DFT results

1. monoclinic F₇Mn₂W(100) surface in C2, no. 5: r2SCAN+U surface ionization potential 6.3 eV
2. orthorhombic Cu₂Pd₅Si in Pbam, no. 55: DFT (r2SCAN) partial DOS of Pd 4d states at EF per eV and Pd atom 0.29, partial DOS of Cu 3d states at EF per eV and Cu atom 0.24, partial DOS of Si 3p states at EF per eV and Si atom 0.46
3. monoclinic CCoGe₂MnY₂ in Cm, no. 8: DFT (r2SCAN) maximum sphere-projected spin moment 2.47 Bohr magnetons
4. cubic calcium titanate in Pm-3m, no. 221, Ca 2p photoelectron line, reference: calcium, in space group 225: DFT (r2SCAN) binding energy with respect to the top of the valence band 345.50 eV, binding energy shift ΔEB -0.70 eV, initial-state component of the XPS chemical shift -2.94 eV, BE shift due to core-hole screening 2.24 eV
5. triclinic BiO₁₁Sr₂V₃ in P-1, no. 2, strontium antisite on the bismuth site (Sr_Bi), growth conditions most conducive to defect formation: r2SCAN with HSE06 band edges defect formation energy at the valence band maximum (q = -1) 2.50 eV
6. BiSbTe3 in P21/m: r2SCAN+rVV10 n-type DOS effective mass 0.36 m_e, effective density of states in the conduction band at 300 K 5.4e+18 cm^-3, splitting between the lowest and second-lowest conduction bands 0.40 eV, hole effective mass 0.59 m_e, mh* (DOS) 1.9 m_e, 300 K effective density of valence-band states NV 6.4e+19 cm^-3 [experimental value: BiSbTe3 (R-3m): hole mass = 0.14 m_e (single crystal, cyclotron mass, p-type metallic sample, Shubnikov-de Haas oscillations)]
7. hcp gold in P6₃/mmc, no. 194, -0.5% uniaxial strain parallel to [11-20]: DFT (r2SCAN) (remark: doubtful: the k-mesh, or the interpolation on it, may be too coarse) elastic strain energy 0.215 meV/atom, uniaxial stress σ (positive in tension) -0.781 GPa
8. orthorhombic CuNi₂Se₄ in Cmmm, no. 65: DFT (r2SCAN) elastic constant C11 121 GPa, elastic constant C12 65.8 GPa, elastic constant C13 61.4 GPa, elastic constant C22 125 GPa, elastic constant C23 58.3 GPa, elastic constant C33 145 GPa
9. monoclinic HInO₅S in C2/c, no. 15: r2SCAN shifted to the HSE06 gap long-wavelength index of refraction 1.63, clamped-ion dielectric permittivity ε(∞) 2.67, optical constant n at 589 nm 1.65, long-wavelength birefringence 0.019, 589 nm birefringence 0.017, Abbe coefficient 68
10. orthorhombic KNiPO₄·H₂O in Pmn2₁, no. 31: r2SCAN+U K 3p electron count per atom (filled states) 6.0, DOS-weighted average of E − E_VBM over occupied K 3p states -11.57 eV, Ni 3d electron count per atom (filled states) 8.2, DOS-weighted average of E − E_VBM over occupied Ni 3d states -2.32 eV, H 1s electron count per atom (filled states) 0.4, DOS-weighted average of E − E_VBM over occupied H 1s states -7.67 eV
11. clinocervantite (antimony tetroxide): r2SCANh net spin moment 0.0 μB/atom
12. monoclinic cesium cadmium phosphate in P2₁, no. 4: DFT (r2SCAN) average Bader charge of Cs 0.90 e, average Bader charge of Cd 1.36 e, average Bader charge of P 3.85 e, average Bader charge of O -1.53 e
13. AlBN2 in Cm, +0.5% biaxial strain in the (100) plane: r2SCAN+rVV10 unit-cell edge length a 5.628 angstrom, b lattice parameter 2.724 angstrom, unit-cell parameter c 4.837 angstrom, theoretical density 3.041 g/cm3, average nearest-neighbour interatomic distance 1.588 angstrom, minimum first-shell distance around B 1.498 angstrom
14. orthorhombic Ir₃Mo₄Pt in Cmm2, no. 35: DFT (r2SCAN) λ 0.415, conduction-electron mean free path at 300 K 8.433 nm
15. tetragonal Ir₅Ru₃ in I-4m2, no. 119: DFT (r2SCAN) theoretical density 18.83 g/cm3, energy relative to competing phases 11 meV/atom, atomization energy per atom 6.85 eV per atom, N(EF) 0.88 per eV per atom
16. trigonal Pb₆Se₅Te in P-3m1, no. 164: rMS-RPBEl (remark: doubtful) electron effective mass 0.14 m_e